Computed values

Formula	Symmetry	Theory	Result
InBGaAl$_{2}$N$_{5}$	R3m, rhombohedral	r2SCAN	volume of the unit cell (hexagonal axes) 321.3 Å³; number of formula units Z 3
C$_{11}$H$_{6}$N$_{2}$O	P2$_{1}$/c, monoclinic	r²SCAN+rVV10	unit cell volume (Z = 4) 873.6 Å³